Computed values

- ZrO2 in Pnma, #62: r²SCAN shifted to the HSE06 gap refractive index at 589 nm (along a) 2.11, refractive index at 589 nm (along b) 2.14, refractive index at 589 nm (along c) 2.13; vs experiment: ZrO2 (phase not stated): refractive index = 2.19 (average index), refractive index = 2.1 (at 633 nm)